DFT (PBEsol) gives Al3GaIn4As8 [I-4m2] (remark: without LO-TO splitting) a highest phonon wavenumber at q = 0 (without LO–TO splitting) of 341 1/cm.